[r2SCAN+rVV10] SnSe4 [No. 122]: total magnetic moment = 0.00 μB per formula unit
[r²SCAN] Na2Ga5Ge3 [No. 115]: total magnetic moment = 0.00 μB per formula unit
[revPBE] rocksalt CeS (remark: in its own antiferromagnetic order): total magnetic moment = 0.00 μB per formula unit
[r²SCAN] Cu2Mg2O3 [No. 3]: total magnetic moment = 0.00 μB per formula unit
[r²SCAN] Sc8Co7Rh [No. 221]: total magnetic moment = 0.27 μB per formula unit
[r²SCAN] Nb3V9Au6C8 [No. 157]: total magnetic moment = 0.00 μB per formula unit
[r2SCAN+rVV10] CdBeSiSe4 [No. 82]: total magnetic moment = 0.00 μB per formula unit
[r²SCAN] TaN [C2/m]: total magnetic moment = 0.00 μB per formula unit
[r²SCAN] LiAl(SO4)2 [No. 5]: total magnetic moment = 0.00 μB per formula unit
[r²SCAN] La6Pd7Bi6 [Cm]: total magnetic moment = 0.00 μB per formula unit
[r²SCAN] KPuIrO6 [No. 12]: total magnetic moment = 0.82 μB per formula unit
[r2SCAN+rVV10] CoTi2Te5 [No. 164]: total magnetic moment = 0.00 μB per formula unit
[r2SCAN+rVV10] KCr2Se4 [No. 10]: total magnetic moment = 5.31 μB per formula unit
[r2SCAN-L] β-NiMn: total magnetic moment = 4.51 μB per formula unit
[optB86b-vdW] MoO2Br2 [No. 9]: total magnetic moment = 0.00 μB per formula unit
[HSE06+D3] Bi2Te2Se [No. 166]: total magnetic moment = 0.00 μB per formula unit
[PBE0] BaHfWO6 [No. 149]: total magnetic moment = 0.00 μB per formula unit
[PBEsol+SOC] UN [Fm-3m]: total magnetic moment = 0.92 μB per formula unit
[r²SCAN] ScHf3B8 [P6/mmm]: total magnetic moment = 0.00 μB per formula unit
[PBE+U] Mg2NiAs2O8 [P21/c]: total magnetic moment = 0.00 μB per formula unit
[WC] Fe4Co3Ni [No. 25] (remark: another spin order may be lower): total magnetic moment = 14.68 μB per formula unit
[r²SCAN] Mg2SnSiP4 [No. 82]: total magnetic moment = 0.00 μB per formula unit
[r²SCAN] NaBa2NpO6 [Fm-3m]: total magnetic moment = 0.00 μB per formula unit
[r2SCAN+rVV10] La2H3 [R-3m]: total magnetic moment = 0.00 μB per formula unit
[r²SCAN] FeCo3Be4 [No. 229]: total magnetic moment = 3.87 μB per formula unit
[GGA-PBE] TaRuSb [F-43m]: total magnetic moment = 0.00 μB per formula unit
[r2SCAN+rVV10] PbSnS2 [P21/m]: total magnetic moment = 0.00 μB per formula unit
[GGA-PBEsol] MgVFe4 [No. 216] (remark: doubtful): total magnetic moment = 5.43 μB per formula unit
[r²SCAN] CaPdF4 [I4/mcm]: total magnetic moment = 0.00 μB per formula unit
[PBE+U] GdFeNi3B [No. 191] (remark: another spin order may be lower): total magnetic moment = 4.60 μB per formula unit
[HSE] Mn3N2 [I4/mmm] (remark: not the ground state): total magnetic moment = 9.56 μB per formula unit
[optB86b-vdW] Hg4Se3S [Pm]: total magnetic moment = 0.00 μB per formula unit